r2SCAN meta-GGA predicts that Mg2Ag7Al2 in Imm2 has an E_f of -0.07 eV/atom.
r2SCAN meta-GGA gives AgSrZn in C2/m, monoclinic an E_f of -0.26 eV/atom.
r2SCAN meta-GGA gives Hf2Mo2N in P4/mmm an E_f of -0.80 eV/atom.
OFR2 predicts that Ge3NaP3 in Pmc2_1, orthorhombic has an E_f of -0.19 eV/atom.
r2SCAN meta-GGA gives Li2InNpO6 in R3 an E_f of -2.33 eV/atom.
vdW-DF3-opt1 predicts that Ag5In in P-62m, hexagonal has an E_f of -0.04 eV/atom.
DFT-LDA gives BiScSeTe2 in R-3m, rhombohedral (remark: doubtful: it includes the strain energy of another functional's geometry) an E_f of -0.82 eV/atom.
r2SCAN meta-GGA gives NbV5Sb2 in P-4m2 an E_f of -0.26 eV/atom.